Formula & Case & Theory & Remark & Site-to-site standard deviation of the vertical transition level (0 → -1) relative to the valence band maximum [eV] & Site-to-site standard deviation of the vertical transition level (-1 → 0) relative to the valence band maximum [eV] \\
\hline
amorphous O$_{0.6667}$Hf$_{0.1667}$Si$_{0.1667}$ & Y atom occupying a Hf site & HSE & this method missed its lab check; a learned potential made the glass; only 3 of 6 sites gave a value & 0.33 & 0.05 \\